First-principles data

Ca1 Na2 O12 P4 in P4/nbm by r2SCAN => electron polaron coupling constant α 2.97, electron polaron binding energy 184 meV, effective mass of the electron polaron 0.95 m0, Fröhlich electron-phonon coupling parameter for holes 5.60, ⟨ħω_LO⟩ 60 meV
MgCdTeSe in R3m by r2SCAN+rVV10 and r2SCAN => electron polaron coupling constant α 0.496, electron polaron binding energy 14 meV, effective mass of the electron polaron 0.17 m0, Fröhlich electron-phonon coupling parameter for holes 1.01, hole polaron stabilization energy 30 meV, m* (hole polaron) 0.81 m0